DFT results

Sr₂MgNbO₆ in Fm3̄m by DFT-r2SCAN -> principal component of the electric field gradient at the strontium site 0.00 ×10²¹ V/m², principal component of the electric field gradient at the magnesium site 0.00 ×10²¹ V/m², principal component of the electric field gradient at the niobium site 0.00 ×10²¹ V/m², principal component of the electric field gradient at the oxygen site -3.63 ×10²¹ V/m², O quadrupolar asymmetry parameter η_Q 0.00, O quadrupolar coupling constant C_Q (absolute value) 2.25 MHz
Nb5Zn in P4/mmm by DFT-r2SCAN -> density of states at the Fermi energy 0.95 per eV per atom
DyFeGe₂ in P2₁/m by DFT-r2SCAN -> d_NN(Fe–Ge) 2.30 angstrom, d_NN(Dy–Ge) 3.05 angstrom
SnO(001) [P4/nmm]/BaI₂(100) [Pnma] heterointerface by r2SCAN+rVV10 with HSE06 band edges -> valence band offset E_v(SnO) − E_v(BaI₂) 2.46 eV, conduction band offset E_c(SnO) − E_c(BaI₂) -1.20 eV
ReTe2 in P-1 by r2SCAN and r2SCAN+rVV10 -> low-frequency dielectric constant 15.7
Sr₂Cu₅Al₅ in Pmmm by DFT-r2SCAN -> spectral width of the hyperbolic regime 0.00 eV, average imaginary part of the interband relative permittivity (800–2500 nm) 26
MgCdGe2As4 in I-4, O on As's site, in the growth that favours it most by r2SCAN+rVV10 with HSE06 band edges -> formation energy with the Fermi level at midgap 3.18 eV
Ti₃Nb₂Mn₆Zn in P1̄ by DFT-r2SCAN -> E_form -0.07 eV/atom